Calculated properties

## orthorhombic SbOI (Pnma)
a learned potential, which relaxed it where DFT didn't results
MLIP-relaxed volume: 28.85 Å^3/atom
ML-potential formation energy at its own relaxed geometry: -0.928 eV per atom
energy above hull after MLIP-only relaxation: 60 meV per atom